Computed values

formula	space group	method	La 5d partial density of states at the Fermi level per eV per La atom	La 4f partial density of states at the Fermi level per eV per La atom	Y 4d partial density of states at the Fermi level per eV per Y atom	Pd 4d partial density of states at the Fermi level per eV per Pd atom	Ga 4s partial density of states at the Fermi level per eV per Ga atom	Ga 4p partial density of states at the Fermi level per eV per Ga atom
LaYPd4Ga2	Pmc21	r²SCAN	0.56	0.069	0.47	0.15	0.046	0.51